Simulation summary

1. K5Th4Ir12Si12 [Cmmm]: r2SCAN+rVV10 volume of the unit cell (66 atoms) 1568 Å³, volume per atom 23.76 Å³
2. Cd4S3Se [P3m1]: PBE+D3(BJ) cell volume (8 atoms) 204.9 Å³
3. MgSc2Al [Fm-3m]: PBEsol cell volume V (16 atoms) 323.9 Å³
4. Ni2AuZn [P4/mmm]: HSE06 (remark: doubtful: the cell isn't fully relaxed) unit cell volume (4 atoms) 54.69 Å³
5. Zr2As2Te [P-3m1]: r2SCAN+rVV10 unit cell volume 1873 Å³, number of formula units Z 16
6. Pb2LaNbO6 [Pmm2]: r2SCAN cell volume (Z = 1) 174.5 Å³, volume per atom 17.45 Å³
7. Zr2Be2GeSi [P-6m2]: r2SCAN+rVV10 unit cell volume (6 atoms) 88.56 Å³, volume per atom 14.76 Å³
8. Zr2GaC [P63/mmc]: r2SCAN unit cell volume (8 atoms) 136.2 Å³
9. 27R-carborundum [R3m]: non-SCC DFTB (tight binding) unit cell volume (hexagonal axes, 54 atoms) 569.4 Å³, volume per atom 10.55 Å³
10. Zr2Al [I4/mcm]: r2SCAN unit-cell volume (12 atoms) 252.3 Å³, volume per atom 21.03 Å³
11. HgSe [P63/mmc]: PBE+D3(BJ) unit cell volume (4 atoms) 94.88 Å³, volume per atom 23.72 Å³
12. Mg2H2O3 [P-3m1]: rev-vdW-DF2 cell volume V 59.98 Å³, number of formula units Z 1
13. Co2Mo2Si3Ge [P4mm]: PBEsol unit cell volume 99.44 Å³, number of formula units Z 1, volume per atom 12.43 Å³
14. B2NP [P3m1]: MACE-MPA-0 (machine-learned potential) unit-cell volume 36.26 Å³, number of atoms in the cell 4
15. GeSnS3Se [Pm]: HSE06+D3(BJ) unit cell volume 125.4 Å³, number of atoms in the cell 6
16. Fe3Pd [C2/m]: EAM (force field) unit cell volume 201.7 Å³, number of formula units Z 4
17. AgNO3 [R3m]: rSCAN volume of the conventional unit cell (hexagonal axes, Z = 3) 181.5 Å³, volume per atom 12.10 Å³
18. TaZnAl [Imma]: r2SCAN unit cell volume 179.2 Å³, number of atoms in the cell 12
19. La6WO12 [R-3]: r2SCAN cell volume (hexagonal axes) 913.8 Å³, number of atoms in the cell 57, volume per atom 16.03 Å³
20. NbVWMo [F-43m]: r2SCAN conventional cell volume (16 atoms) 249.3 Å³, volume per atom 15.58 Å³
21. CaCe3Se4 [Cmmm]: PET-OMat-S (machine-learned potential) conventional cell volume (16 atoms) 423.4 Å³, volume per atom 26.46 Å³
22. Mg3Hg2O5 [C2/m]: r2SCAN cell volume 229.0 Å³, number of formula units Z 2
23. ZnCd5O6 [P31m]: B1WC cell volume (12 atoms) 182.8 Å³
24. LiCo2Si [Fm-3m]: r2SCAN cell volume 158.2 Å³, number of formula units Z 4